First-principles data

| Compound | Space group | Theory | ZPVE (r²SCAN) [meV per atom] | Entropy of lattice vibrations at 298 K at the r2SCAN level [J/(mol K)] | Lattice specific heat at 298 K in the harmonic approximation (r2SCAN) [J/(mol K)] | measured |
|---|---|---|---|---|---|---|
| Al(OH)3 | R3c | r2SCAN+rVV10, harmonic | 185.9 | 66.5 | 87.5 | Al2O3(H2O)3 (P21/c): standard entropy 140.21 J/(mol K) (298 K); Al2O3(H2O)3 (gibbsite, P21/c): heat capacity 44.49 cal/(mol K) (298 K) |